Simulation summary

- Na$_2$NbVS$_4$ (space group #187): LDA (remark: without LO-TO splitting) highest Γ-point phonon frequency 453 cm⁻¹
- YSc$_2$RhIn$_3$Ge$_2$ (space group #38): r2SCAN 4d-projected electron count per Y site in the occupied bands 2.2, mean energy of the filled yttrium 4d states measured from the Fermi level -2.78 eV, 3d-projected electron count per Sc site in the occupied bands 1.8, mean energy of the filled scandium 3d states measured from the Fermi level -2.10 eV, 4d-projected electron count per Rh site in the occupied bands 8.4, mean energy of the filled rhodium 4d states measured from the Fermi level -2.85 eV
- Ca$_2$(AsO$_4$)Cl (space group #57): r2SCAN avg. Bader vol. (Ca) 12.3 Å^3, avg. Bader vol. (As) 7.5 Å^3, avg. Bader vol. (O) 15.3 Å^3, avg. Bader vol. (Cl) 30.1 Å^3
- Cu2HgSiTeS3 (space group Cm), at 300 K: r2SCAN percentage ratio of third-order to harmonic forces under classical thermal sampling 22, percent of heat-carrying phonon scattering due to four-phonon processes 33, wave-like tunneling share of κ$_L$ in percent 12
- CaHfNi2 (space group P4/mmm), (110) surface, 6.8 Å film: OFR2 density of states within about 0.2 eV of the Fermi energy 0.664 states/eV per atom
- Ti$_2$NbCN$_2$ (space group #44): PET-OMAD-S (machine-learned potential) bulk modulus K 259 GPa
- TaRhGe (space group #62): r2SCAN vibrational free energy at 50 K 32 meV/atom, vibrational free energy at 100 K 29 meV/atom, vibrational free energy at 200 K 11 meV/atom, vibrational free energy at 298 K -18 meV/atom, vibrational free energy at 600 K -149 meV/atom, vibrational free energy at 1000 K -382 meV/atom
- LaAuAs (space group #194): r2SCAN ⟨q$_{Bader}$⟩(La) 1.66 e, ⟨q$_{Bader}$⟩(Au) -0.81 e, ⟨q$_{Bader}$⟩(As) -0.85 e
- Ba$_4$Bi$_3$SbO$_{12}$ (space group #12): r²SCAN shifted to the HSE06 gap index of refraction at 589 nm along a principal axis tilted 8° from a 2.81, index of refraction along b at a wavelength of 589 nm 2.97, n (λ = 589 nm, E nearly ⊥ ab) 3.03
- La$_6$Pd$_2$Ga (space group #71): r2SCAN density of electronic states at ε$_F$ 0.92 per eV per atom
- Hf$_2$NbVO$_8$F$_2$ (space group #8): r2SCAN calculated direct gap E$_g$,dir 3.532 eV
- Hf$_4$ZnInN$_2$ (space group #187), neutral antisite Hf on the Zn sublattice, cell size N$_{atoms}$ = 32: r2SCAN density of states within about 0.4 eV of the Fermi energy 0.420 states/eV per atom
- SrCrMnP$_2$ (space group #119): r2SCAN avg. Bader vol. (Sr) 19.0 Å^3, avg. Bader vol. (Cr) 12.5 Å^3, avg. Bader vol. (Mn) 12.7 Å^3, avg. Bader vol. (P) 26.1 Å^3
- CaCo$_2$ (space group #227): r2SCAN total magnetic moment per atom 0.94 μB/atom
- NaLi$_2$NpBr$_8$ (space group #2): r²SCAN+rVV10 ΔE to next VB (same spin) 0.00 eV
- C$_{12}$H$_{18}$MoN$_6$O$_3$ (space group #148): r²SCAN+rVV10 bulk modulus K 17 GPa
- ordered AlAs$_{0.5}$Sb$_{0.5}$ (space group #25): r2SCAN (remark: without LO-TO splitting) highest Γ-point phonon frequency 367 cm⁻¹
- Ba$_2$HfSe$_4$ (space group #64), spin-unpolarized: r2SCAN calculated VBM–CBM gap 1.02 eV
- La$_2$FeAuC (space group #123): r2SCAN avg. Bader vol. (La) 22.1 Å^3, avg. Bader vol. (Fe) 17.7 Å^3, avg. Bader vol. (Au) 31.9 Å^3, avg. Bader vol. (C) 14.7 Å^3
- ordered ZnTe$_{0.5}$Se$_{0.5}$ (space group #8), H interstitial: HSE06 ε(1+/1-) − E$_v$ 1.18 eV, E$_c$ − ε(1+/1-) 0.93 eV
- YSAG (Y$_3$Sc$_2$Al$_3$O$_{12}$): r2SCAN (remark: without LO-TO splitting) highest Γ-point phonon frequency 832 cm⁻¹
- P4/mmm Ba2Nb5O9(001) on Cmcm InPO4(112): r²SCAN+rVV10 (remark: this method failed a lab check: work of separation) ideal work of separation 1.63 J/m²
- LuNiZn$_4$ (space group #187): r2SCAN reflectivity at 450 nm 51 %, reflectivity at 550 nm 52 %, reflectivity at 633 nm 53 %, reflectivity at 650 nm 52 %
- ordered CuGa$_{0.2}$Al$_{0.8}$ (space group #123): r2SCAN (remark: doubtful) density of states within about 0.2 eV of the Fermi energy 0.222 states/eV per atom
- Nb2Fe3Si (space group P63/mmc): r2SCAN maximum on-site magnetic moment 2.29 Bohr magnetons, saturation magnetization 0.00 T, Fermi-level spin polarization magnitude 0.00 %, energy advantage of parallel spin alignment over the best alternative arrangement -23 meV per magnetic atom
- ZrSSe (space group #186): TASK harmonic mean of the directional hole effective masses 0.415 m_0
- amorphous (Al$_2$O$_3$)$_{0.481}$(PbO)$_{0.37}$(SiO$_2$)$_{0.148}$: r²SCAN+rVV10 (remark: a learned potential made the glass; this method failed its lab check; its conductivities tend to be low) Allen-Feldman thermal conductivity at 300 K 0.773 W m-1 K-1, thermal diffusivity a (T = 300 K) 0.376 mm²/s
- Ti$_2$CoPt$_2$Si$_4$ (space group #164): PBEsol lowest ω$_{opt}$(Γ) (< 0 if imaginary) 61.82 cm⁻¹
- Ba$_2$Pd$_4$InSn$_3$ (space group #115): r2SCAN maximum ρλ over the transport axes 25.5 ×10⁻¹⁶ Ω m²
- SrScGe (space group #129): r2SCAN plasma energy ħω_p 0.74 eV, root-mean-square Fermi velocity 2.41 ×10⁵ m/s, product of resistivity and mean free path 237 ×10⁻¹⁶ Ω m², minimum unscreened plasma frequency 0.42 eV, maximum plasma frequency 0.85 eV, ρλ product along the best axis 183 ×10⁻¹⁶ Ω m²
- chalcopyrite BeSiP$_2$: r²SCAN + SOC ratio of electrical conductivity to relaxation time at 900 K without doping 0.0021 ×10¹⁸ per Ω m s
- YAu$_2$Al (space group #166): r2SCAN unscreened Drude plasma energy 6.39 eV, lowest unscreened intraband plasma energy over electric-field directions 5.19 eV, first (lowest) plasmon energy 2.50 eV, energy width of the transparent range above the plasmon 0.00 eV, Q$_{LSP}$ (−ε′/ε″) at 633 nm 1.1, percentage of solar radiation absorbed by an opaque slab 32 %